r2SCAN+rVV10 run on Tl3La2ScS6 in #12 finished: per-atom electron population of the occupied Sc(3d) states = 1.6, per-atom electron population of the occupied S(3p) states = 4.7, occupied S 3p band centre relative to the VBM = -2.36 eV
r²SCAN run on Ba2GaAl3 in Pmm2 finished: per-atom electron population of the occupied Al(3p) states = 2.6, normalized first moment of the occupied Al 3p projected density of states about E_F = -1.91 eV
r2SCAN+U run on Ni3(AsO4)2 in #2 finished: per-atom electron population of the occupied O(2p) states = 5.1, occupied O 2p band centre relative to the VBM = -3.11 eV
r2SCAN+U run on Ca2TiVO6 in #11 finished: per-atom electron population of the occupied Ti(3d) states = 1.9, occupied Ti 3d band centre relative to the VBM = -4.63 eV, per-atom electron population of the occupied V(3d) states = 2.9, occupied V 3d band centre relative to the VBM = -3.77 eV, per-atom electron population of the occupied O(2p) states = 5.1, occupied O 2p band centre relative to the VBM = -3.61 eV
r²SCAN run on Ag2Zn4Al3 in #12 finished: per-atom electron population of the occupied Ag(4d) states = 9.8, normalized first moment of the occupied Ag 4d projected density of states about E_F = -5.46 eV, per-atom electron population of the occupied Zn(3d) states = 10, normalized first moment of the occupied Zn 3d projected density of states about E_F = -7.99 eV, per-atom electron population of the occupied Al(3p) states = 2.9, normalized first moment of the occupied Al 3p projected density of states about E_F = -4.35 eV
r2SCAN+rVV10 run on K3Pb2NpSe6 in #12 finished: per-atom electron population of the occupied K(3p) states = 6.0, normalized first moment of the occupied K 3p projected density of states about E_F = -13.46 eV, per-atom electron population of the occupied Pb(6s) states = 1.9, normalized first moment of the occupied Pb 6s projected density of states about E_F = -6.84 eV, per-atom electron population of the occupied Pb(6p) states = 1.6, per-atom electron population of the occupied Np(6d) states = 2.4
r²SCAN run on LaZnF5 in C2/c finished: per-atom electron population of the occupied F(2p) states = 5.6, occupied F 2p band centre relative to the VBM = -2.49 eV
r2SCAN+rVV10 run on C7H15B10N in #2 finished: per-atom electron population of the occupied C(2p) states = 2.8, occupied C 2p band centre relative to the VBM = -4.75 eV, per-atom electron population of the occupied H(1s) states = 0.8, occupied H 1s band centre relative to the VBM = -3.71 eV, per-atom electron population of the occupied B(2p) states = 2.2, occupied B 2p band centre relative to the VBM = -3.22 eV
r2SCAN+rVV10 run on Cs2LiScAs2 in #72 finished: per-atom electron population of the occupied Cs(5p) states = 5.9, occupied Cs 5p band centre relative to the VBM = -9.55 eV, per-atom electron population of the occupied Sc(3d) states = 1.7, per-atom electron population of the occupied As(4s) states = 1.7, occupied As 4s band centre relative to the VBM = -9.34 eV, per-atom electron population of the occupied As(4p) states = 4.5
r2SCAN+rVV10 run on C2H7ClN4S in P21/c finished: per-atom electron population of the occupied C(2p) states = 1.8, occupied C 2p band centre relative to the VBM = -6.72 eV, per-atom electron population of the occupied H(1s) states = 0.5, occupied H 1s band centre relative to the VBM = -8.26 eV, per-atom electron population of the occupied N(2p) states = 3.8, occupied N 2p band centre relative to the VBM = -6.09 eV
r²SCAN run on Lu2FeGa8 in P4/mmm finished: per-atom electron population of the occupied Lu(5d) states = 2.6, normalized first moment of the occupied Lu 5d projected density of states about E_F = -3.13 eV, per-atom electron population of the occupied Lu(4f) states = 14, normalized first moment of the occupied Lu 4f projected density of states about E_F = -4.93 eV, per-atom electron population of the occupied Fe(3d) states = 6.9, normalized first moment of the occupied Fe 3d projected density of states about E_F = -2.31 eV
r2SCAN+rVV10 run on Tl2Np2PuS6 in #12 finished: per-atom electron population of the occupied Tl(6s) states = 1.9, normalized first moment of the occupied Tl 6s projected density of states about E_F = -4.82 eV, per-atom electron population of the occupied Tl(6p) states = 0.8, per-atom electron population of the occupied Np(6d) states = 2.0, per-atom electron population of the occupied Np(5f) states = 4.1, normalized first moment of the occupied Np 5f projected density of states about E_F = -0.80 eV
r²SCAN run on Pt3Zn in #12 finished: per-atom electron population of the occupied Pt(5d) states = 9.1, normalized first moment of the occupied Pt 5d projected density of states about E_F = -3.36 eV, per-atom electron population of the occupied Zn(3d) states = 10, normalized first moment of the occupied Zn 3d projected density of states about E_F = -7.36 eV
r²SCAN run on Nd3Ni2Sn7 in #65 finished: per-atom electron population of the occupied Nd(5d) states = 2.3, normalized first moment of the occupied Nd 5d projected density of states about E_F = -2.42 eV, per-atom electron population of the occupied Ni(3d) states = 9.0, normalized first moment of the occupied Ni 3d projected density of states about E_F = -2.23 eV, per-atom electron population of the occupied Sn(5s) states = 1.4, normalized first moment of the occupied Sn 5s projected density of states about E_F = -7.62 eV
r²SCAN run on Pt8Zn2Sb in C2/m finished: per-atom electron population of the occupied Sb(5p) states = 3.2, normalized first moment of the occupied Sb 5p projected density of states about E_F = -5.49 eV
r²SCAN run on Cr3MnPt12 in #123 finished: per-atom electron population of the occupied Cr(3d) states = 4.9, normalized first moment of the occupied Cr 3d projected density of states about E_F = -2.08 eV, per-atom electron population of the occupied Mn(3d) states = 5.5, normalized first moment of the occupied Mn 3d projected density of states about E_F = -2.94 eV, per-atom electron population of the occupied Pt(5d) states = 9.0, normalized first moment of the occupied Pt 5d projected density of states about E_F = -3.63 eV
r²SCAN run on MoPt2Ge2Si in #26 finished: per-atom electron population of the occupied Ge(4p) states = 2.7, normalized first moment of the occupied Ge 4p projected density of states about E_F = -4.40 eV, per-atom electron population of the occupied Si(3p) states = 2.7, normalized first moment of the occupied Si 3p projected density of states about E_F = -4.55 eV
r²SCAN run on ordered Hf0.75Zr0.25 in #194 finished: per-atom electron population of the occupied Hf(5d) states = 3.0, normalized first moment of the occupied Hf 5d projected density of states about E_F = -1.73 eV, per-atom electron population of the occupied Zr(4d) states = 3.1, normalized first moment of the occupied Zr 4d projected density of states about E_F = -1.72 eV
r²SCAN run on Th2SbN2 in #139 finished: per-atom electron population of the occupied Sb(5p) states = 3.7, normalized first moment of the occupied Sb 5p projected density of states about E_F = -1.45 eV, per-atom electron population of the occupied N(2p) states = 3.8, normalized first moment of the occupied N 2p projected density of states about E_F = -2.57 eV
r²SCAN run on ordered Ta0.25Nb0.75W0.5Mo1.5 in #71 finished: per-atom electron population of the occupied Mo(4d) states = 5.2, normalized first moment of the occupied Mo 4d projected density of states about E_F = -2.42 eV
r²SCAN run on Rb2BO3 in P63/mmc finished: per-atom electron population of the occupied Rb(4p) states = 6.0, occupied Rb 4p band centre relative to the VBM = -9.03 eV, per-atom electron population of the occupied B(2p) states = 1.0, occupied B 2p band centre relative to the VBM = -3.13 eV, per-atom electron population of the occupied O(2p) states = 4.9, occupied O 2p band centre relative to the VBM = -1.71 eV
r2SCAN+rVV10 run on C15H12CuIN2O in #2 finished: per-atom electron population of the occupied C(2p) states = 2.7, occupied C 2p band centre relative to the VBM = -6.01 eV, per-atom electron population of the occupied O(2p) states = 4.6, occupied O 2p band centre relative to the VBM = -5.09 eV, per-atom electron population of the occupied I(5p) states = 5.5, occupied I 5p band centre relative to the VBM = -2.45 eV
r2SCAN+rVV10 run on C28H40O2 in P-1 finished: per-atom electron population of the occupied C(2p) states = 2.9, occupied C 2p band centre relative to the VBM = -4.39 eV, per-atom electron population of the occupied H(1s) states = 0.7, occupied H 1s band centre relative to the VBM = -4.59 eV, per-atom electron population of the occupied O(2p) states = 4.6, occupied O 2p band centre relative to the VBM = -2.95 eV
r²SCAN run on Ba3IrZn2 in #62 finished: per-atom electron population of the occupied Ba(5p) states = 6.0, normalized first moment of the occupied Ba 5p projected density of states about E_F = -14.28 eV, per-atom electron population of the occupied Ir(5d) states = 8.8, normalized first moment of the occupied Ir 5d projected density of states about E_F = -2.13 eV, per-atom electron population of the occupied Zn(3d) states = 10, normalized first moment of the occupied Zn 3d projected density of states about E_F = -7.38 eV
r2SCAN+rVV10 run on C2H4N4 in #9 finished: per-atom electron population of the occupied C(2p) states = 2.8, occupied C 2p band centre relative to the VBM = -3.66 eV, per-atom electron population of the occupied H(1s) states = 0.6, occupied H 1s band centre relative to the VBM = -4.24 eV, per-atom electron population of the occupied N(2p) states = 3.3, occupied N 2p band centre relative to the VBM = -3.37 eV
r²SCAN run on CoNiIr2 in C2/m finished: per-atom electron population of the occupied Co(3d) states = 7.6, normalized first moment of the occupied Co 3d projected density of states about E_F = -2.81 eV, per-atom electron population of the occupied Ni(3d) states = 8.7, normalized first moment of the occupied Ni 3d projected density of states about E_F = -2.19 eV, per-atom electron population of the occupied Ir(5d) states = 8.0, normalized first moment of the occupied Ir 5d projected density of states about E_F = -3.68 eV
r2SCAN+U run on CsGdCoO3 in #63 finished: per-atom electron population of the occupied Co(3d) states = 7.2, occupied Co 3d band centre relative to the VBM = -3.37 eV, per-atom electron population of the occupied O(2p) states = 5.1, occupied O 2p band centre relative to the VBM = -2.67 eV
r2SCAN+rVV10 run on C34H32N2S2 in #2 finished: per-atom electron population of the occupied C(2p) states = 2.8, occupied C 2p band centre relative to the VBM = -5.24 eV, per-atom electron population of the occupied H(1s) states = 0.7, occupied H 1s band centre relative to the VBM = -5.87 eV, per-atom electron population of the occupied N(2p) states = 3.5, occupied N 2p band centre relative to the VBM = -4.39 eV
r²SCAN run on TiNbCu in #11 finished: per-atom electron population of the occupied Ti(3d) states = 2.9, normalized first moment of the occupied Ti 3d projected density of states about E_F = -1.47 eV, per-atom electron population of the occupied Nb(4d) states = 4.4, normalized first moment of the occupied Nb 4d projected density of states about E_F = -1.76 eV, per-atom electron population of the occupied Cu(3d) states = 9.6, normalized first moment of the occupied Cu 3d projected density of states about E_F = -3.39 eV
r²SCAN run on YSc2Ga in #63 finished: per-atom electron population of the occupied Y(4d) states = 2.2, normalized first moment of the occupied Y 4d projected density of states about E_F = -1.21 eV, per-atom electron population of the occupied Sc(3d) states = 1.7, normalized first moment of the occupied Sc 3d projected density of states about E_F = -1.06 eV, per-atom electron population of the occupied Ga(4s) states = 1.3, normalized first moment of the occupied Ga 4s projected density of states about E_F = -6.33 eV
r²SCAN run on Hf3SiO8 in P-43m finished: per-atom electron population of the occupied Hf(5d) states = 1.7, occupied Hf 5d band centre relative to the VBM = -3.53 eV, per-atom electron population of the occupied Si(3p) states = 0.8, occupied Si 3p band centre relative to the VBM = -4.73 eV, per-atom electron population of the occupied O(2p) states = 5.0, occupied O 2p band centre relative to the VBM = -2.73 eV
r2SCAN+U run on ZnIn2VO6 in #1 finished: per-atom electron population of the occupied V(3d) states = 2.9, occupied V 3d band centre relative to the VBM = -3.35 eV, per-atom electron population of the occupied O(2p) states = 5.0, occupied O 2p band centre relative to the VBM = -3.51 eV